crystal; space group; method; L*; CIELAB a*; b*; C* (CIELAB color)
Pd3RuAs2; Ibam, orthorhombic; DFT-r2SCAN; 77; 1; 3; 4
Al12RhLa4; Im-3m, cubic; DFT-r2SCAN; 81; -1; 2; 2
GaNb3CN; P-3m1, trigonal; DFT-r2SCAN; 84; -4; 7; 8
ZnMgCa6; I4/mmm, tetragonal; DFT-r2SCAN; 84; 2; 13; 13
GaCuPd2; P4/mmm, tetragonal; DFT-r2SCAN; 82; 0.00; 5; 5
InAu2Sr; R-3m, rhombohedral; DFT-r2SCAN; 84; -5; 25; 26
ScSe5; Cmcm, orthorhombic; r²SCAN+rVV10; 76; -1; 4; 4
ZnAgLa2; Fm-3m, cubic; DFT-r2SCAN; 81; -6; 2; 6
Ti8C4O3N; R-3m, rhombohedral; DFT-r2SCAN; 70; 11; 17; 20
CuRh3Ca2As4; P-4m2, tetragonal; DFT-r2SCAN; 74; 3; 14; 14
Ca2Ni3; Immm; DFT-r2SCAN; 78; 2; 2; 3
PdMg4; I41/a, tetragonal; DFT-r2SCAN; 94; -1; 2; 2
SnIn3Pd; C2/m, monoclinic; DFT-r2SCAN; 90; -1; 1; 1
Ti3RuCu2; P4/mmm; DFT-r2SCAN; 75; 1; 2; 2
Y2LaSe3; P-3m1, trigonal; r²SCAN+rVV10; 74; 3; 43; 43
BiGa2In4; Cmmm, orthorhombic; DFT-r2SCAN; 93; -1; -1; 1
TiO; P-6m2, hexagonal; r²SCAN+U; 79; -2; 0.00; 2
RhHo2Ge2; C2/m, monoclinic; DFT-r2SCAN; 72; 3; 1; 3
Zn10Cu2Zr; Fmmm, orthorhombic; DFT-r2SCAN; 78; 2; 0.00; 2
PdYAs2; P4/nmm, tetragonal; DFT-r2SCAN; 74; 9; 3; 10
GaAgY2; Fm-3m, cubic; DFT-r2SCAN; 74; 4; -1; 4
Pd21Sr2As6; Fm-3m, cubic; DFT-r2SCAN; 78; 1; 8; 8
V2RhPtH; P4/mmm; DFT-r2SCAN; 83; 1; 0.00; 1
PtSc3O; Cmcm, orthorhombic; DFT-r2SCAN; 75; -1; 19; 19